DFT results

r²SCAN gives RhPd14Sb (Amm2) a net moment of 0.27 μB per atom. r2SCAN+U gives BeFe2PaO6 (P1) an energy above hull of 164 meV/atom, a density of 6.66 g/cm³ and a formation energy with spin-orbit coupling of -2.562 eV/atom.